[hybrid DFT (HSE06)] barium lead oxide (BaPbO3) (No. 74): unit cell volume (Z = 4) = 310.9 Å³
[DFT (r2SCAN)] SrZn2(AsO4)2 (P21/c): unit cell volume (Z = 4) = 777.4 Å³